[PBEsol] Sr2ZrSnO6 (No. 225): cell volume V = 548.5 Å³, number of formula units Z = 4
[r²SCAN] Ga6S7 (P3m1): cell volume V (Z = 2) = 571.5 Å³, volume per atom = 21.98 Å³
[HSEsol] cesium hexabromopalladate(IV) (Cs2PdBr6) (No. 164): cell volume V (Z = 1) = 312.3 Å³
[HSE06] SrCuSF (P4/nmm): cell volume V = 136.1 Å³, number of atoms in the cell = 8
[r²SCAN] BYF (BaY2F8) (No. 121): cell volume V (22 atoms) = 387.6 Å³, volume per atom = 17.62 Å³
[MACE-MPA-0 (machine-learned potential)] InGaAlSb3 (Cm): cell volume V (24 atoms) = 763.8 Å³, volume per atom = 31.82 Å³
[r²SCAN] Cs2CoSeSF (No. 156): cell volume V = 139.6 Å³, number of atoms in the cell = 6
[r²SCAN] Cs3AgF7 (P4/mbm): cell volume V = 452.3 Å³, number of formula units Z = 2
[PET-OMat-S (machine-learned potential)] ScTaO4 (P-4m2): cell volume V = 64.92 Å³, number of formula units Z = 1
[HSE06] Li2SnF6 (P42/mnm): cell volume V (18 atoms) = 206.6 Å³
[MACE-MPA-0 (machine-learned potential)] Zr6CoInSb (No. 189): cell volume V (Z = 2) = 384.2 Å³, volume per atom = 21.35 Å³
[PET-OMat-S (machine-learned potential)] Y2Mn2IrRuGe4 (C222): cell volume V (20 atoms) = 351.1 Å³, volume per atom = 17.56 Å³